Calculated properties

Calculations on Sr2CaAu4Ga3 (P-4m2) with DFT (r2SCAN) (remark: metallic, and in good metals electrons carry most of the heat) yield an average elastic wave velocity vm of 1.59 km s⁻¹, a θ_Debye of 166 K and a lower limit of lattice thermal conductivity of 0.41 W m-1 K-1.